Simulation summary

Calculations on TiTcCoGe in F-43m with r²SCAN yield a distance to the convex hull of 69 meV per atom, a cohesive energy Ec of 5.34 eV per atom and a ρ of 8.78 g/cc.

With r²SCAN, we obtain for RbZn4AsP2 in P4/mmm a distance to the convex hull of 12 meV per atom, a cohesive energy Ec of 2.43 eV per atom and a ρ of 4.72 g/cc.

Calculations on Na3Cd2TcO6 in C2/m with r²SCAN yield a distance to the convex hull of 29 meV per atom, a cohesive energy Ec of 3.97 eV per atom and a ρ of 5.48 g/cc.

Calculations on Rb2NaVSe4 in Fddd with r²SCAN+rVV10 yield a distance to the convex hull of 31 meV per atom, a cohesive energy Ec of 3.49 eV per atom and a ρ of 3.56 g/cc.

With r²SCAN, we obtain for Ga(SH)S in Pna21 a distance to the convex hull of 8 meV per atom, a cohesive energy Ec of 3.33 eV per atom and a ρ of 2.86 g/cc.

Calculations on Cs2Li2ThTe4 in C2/m with r²SCAN+rVV10 yield a distance to the convex hull of 0.0 meV per atom, a cohesive energy Ec of 3.77 eV per atom, a ρ of 5.20 g/cc and a SOC-corrected formation energy of -1.412 eV per atom.

Calculations on Ag2Zn2F7 in P-1 with r²SCAN yield a distance to the convex hull of 82 meV per atom, a cohesive energy Ec of 3.26 eV per atom and a ρ of 5.10 g/cc.

Calculations on Am2BN2I in P21/m with r²SCAN yield a distance to the convex hull of 48 meV per atom, a cohesive energy Ec of 4.92 eV per atom, a ρ of 8.02 g/cc and a SOC-corrected formation energy of -1.274 eV per atom.